Calculated properties

PbInNaO4 [I-4, tetragonal]
functional: SevenNet-l3i5+D3(BJ) (machine-learned potential)
volume of the unit cell (Z = 2): 266.7 Å³
volume per atom: 19.05 Å³

A15 Nb3Sn [Pm-3n]
functional: DFT-PBE
volume of the conventional unit cell (Z = 2): 149.8 Å³

CuRb2Br4 [P4/mmm, tetragonal]
functional: r2SCAN+U+rVV10
unit cell volume: 252.2 Å³
number of atoms in the cell: 7
volume per atom: 36.03 Å³

Sc3O4 [Pnma, orthorhombic]
functional: DFT-r2SCAN
volume of the conventional unit cell: 310.2 Å³
number of atoms in the cell: 28

HoPd4Au3 [I4/mmm]
functional: vdW-DF3-opt2
cell volume V: 268.5 Å³
number of atoms in the cell: 16

Ni3LuDyP3O [P4/nmm, tetragonal]
functional: DFT-r2SCAN
cell volume V: 250.9 Å³
number of formula units Z: 2

Ti4Ba7O15 [I4/mmm, tetragonal]
functional: r2SCAN+rVV10
unit-cell volume: 761.3 Å³
number of formula units Z: 2
volume per atom: 14.64 Å³

Ba2TiSnO6 [Fm-3m]
functional: SevenNet-l3i5 (machine-learned potential)
unit cell volume (Z = 4): 555.6 Å³
volume per atom: 13.89 Å³